formula & space group & case & functional & remark & computed Eg [eV] & experiment \\
\hline
LiCuN & Pmn21 & - & r2SCAN-L & - & 0.0 & - \\
monoclinic Rb2U2HfSe6 & C2/m & - & HSE06 & - & 1.0 & - \\
M-type LuTaO4 & C2/c & - & HSEsol & - & 5.6 & - \\
cubic Sr2Au6In & Fm-3m & - & PBEsol+SOC & - & 0.0 & - \\
rhombohedral SnZrCl6 & R-3 & - & LDA & - & 2.1 & - \\
Ca5YMg6 & Immm & - & r²SCAN & - & 0.0 & - \\
rhombohedral Ca2Rh3Ni & R-3m & -2% uniaxial strain along [1-100] & WC & - & 0.0 & - \\
triclinic Ba3Al2(PO4)4 & P-1 & - & r²SCAN & - & 5.8 & - \\
rhombohedral Zn3MnCr8Te16 & R3m & - & HSE06 & - & 0.4 & - \\
orthorhombic Sr2AlGe3 & Pnma & - & r²SCAN & - & 0.0 & - \\
MgZn6Te7 & R3m & +2.25% biaxial strain in the (11-20) plane & MS0 & - & 1.3 & - \\
tetragonal ordered Sn0.75Ge0.25 & I-42d & - & LAK & - & 0.0 & - \\
hexagonal Cu6AlSn & P-6m2 & - & PBEsol & - & 0.0 & - \\
Mg14NiZn & P-6m2 & - & r²SCAN & - & 0.0 & - \\
Co3Si & Cmcm & - & HSE06 & doubtful: it relaxed to a cell whose proportions differ from the given one's by over 8% & 0.0 & Co3Si (phase not stated): band gap = 0 eV (metallic, no gap) \\
CaZn2P2 & P-3m1 & on the r2SCAN structure & QSGW & - & 2.0 & - \\